{"compound": "Mo2 O6 W1(100) slab", "space_group": "P4₂/mnm", "system": "4.9 Å thick film", "method": "PBEsol+DMFT", "electronic specific-heat coefficient γ [mJ/(mol K²)]": 25.650}
{"compound": "Mg2 Nb1 Pb1", "space_group": "C2/m", "method": "PBEsol+DMFT", "electronic specific-heat coefficient γ [mJ/(mol K²)]": 12.288}
{"compound": "FeTi2Si2", "space_group": "P4/mbm", "system": "+1.5% biaxial strain in the (100) plane", "method": "PBEsol+DMFT", "electronic specific-heat coefficient γ [mJ/(mol K²)]": 17.030}
{"compound": "O5 Ti4", "space_group": "I4/m", "system": "(100) in-plane biaxial strain of -1%", "method": "PBEsol+DMFT", "electronic specific-heat coefficient γ [mJ/(mol K²)]": 12.735}
{"compound": "Ge3 V5", "space_group": "P6₃/mcm", "system": "(0001) in-plane biaxial strain of -3%", "method": "PBEsol+DMFT", "electronic specific-heat coefficient γ [mJ/(mol K²)]": 32.224}
{"compound": "Pd3AuSn2Sb6", "space_group": "R-3", "method": "PBEsol+DMFT", "electronic specific-heat coefficient γ [mJ/(mol K²)]": 13.08}
{"compound": "B4 Nb1", "space_group": "C2/m", "method": "PBEsol+DMFT", "electronic specific-heat coefficient γ [mJ/(mol K²)]": 3.750}
{"compound": "full-Heusler ZrCo₂Ga", "system": "(001) in-plane biaxial strain of -1%", "method": "PBEsol+DMFT", "electronic specific-heat coefficient γ [mJ/(mol K²)]": 19.632}
{"compound": "C1 In2 Ti6", "space_group": "Fm3̄m", "method": "PBEsol+DMFT", "electronic specific-heat coefficient γ [mJ/(mol K²)]": 74.385}
{"compound": "W5Co2Ni5", "space_group": "C2/m", "method": "PBEsol+DMFT", "electronic specific-heat coefficient γ [mJ/(mol K²)]": 32.72}
{"compound": "antiperovskite Co₃CuN", "method": "PBEsol+DMFT", "electronic specific-heat coefficient γ [mJ/(mol K²)]": 112.00}
{"compound": "Co3 Ni2 V1", "space_group": "C2/m", "method": "PBEsol+DMFT", "electronic specific-heat coefficient γ [mJ/(mol K²)]": 47.238}
{"compound": "Mn1 Si1", "space_group": "Pm3̄m", "method": "PBEsol+DMFT", "electronic specific-heat coefficient γ [mJ/(mol K²)]": 6.236, "expt.": "Mn1 Si1 (P213): Sommerfeld coefficient = 36 mJ/(mol K²) (from C/T extrapolated to 0 K)"}
{"compound": "C1 Ga1 Mn1 Ta1", "space_group": "P6̄m2", "method": "PBEsol+DMFT", "electronic specific-heat coefficient γ [mJ/(mol K²)]": 18.988}
{"compound": "B8 Mn1 V5", "space_group": "C2", "method": "PBEsol+DMFT", "electronic specific-heat coefficient γ [mJ/(mol K²)]": 29.55}
{"compound": "Cr4 V3 W1", "space_group": "Im3̄m", "method": "PBEsol+DMFT", "electronic specific-heat coefficient γ [mJ/(mol K²)]": 14.120}
{"compound": "Pb2MgCrO6", "space_group": "I4/m", "method": "PBEsol+DMFT", "electronic specific-heat coefficient γ [mJ/(mol K²)]": 6.87}
{"compound": "Cu1 P1 Si1 Ti1", "space_group": "P4/nmm", "system": "in the unit cell of ZrCuSiP", "method": "PBEsol+DMFT", "electronic specific-heat coefficient γ [mJ/(mol K²)]": 3.060}
{"compound": "Co5 Ge6 Ni1 Zr1", "space_group": "Cmm2", "system": "(010) in-plane biaxial strain of -1%", "method": "PBEsol+DMFT", "electronic specific-heat coefficient γ [mJ/(mol K²)]": 41.56}
{"compound": "Nb1 Si4 V2 W1", "space_group": "Pmm2", "method": "PBEsol+DMFT", "electronic specific-heat coefficient γ [mJ/(mol K²)]": 13.320}
{"compound": "La1 Ni1 P2 Rh1(100) slab", "space_group": "P4/nmm", "system": "6.1 Å thick film", "method": "PBEsol+DMFT", "electronic specific-heat coefficient γ [mJ/(mol K²)]": 6.990}
{"compound": "Al2 Mo1", "space_group": "P4/mmm", "method": "PBEsol+DMFT", "electronic specific-heat coefficient γ [mJ/(mol K²)]": 4.362}
{"compound": "Hf3 N6 Ti2 Zr1", "space_group": "P4/mmm", "method": "PBEsol+DMFT", "electronic specific-heat coefficient γ [mJ/(mol K²)]": 12.16}
{"compound": "Fe1 La1 Si3", "space_group": "I4mm", "method": "PBEsol+DMFT", "electronic specific-heat coefficient γ [mJ/(mol K²)]": 5.940}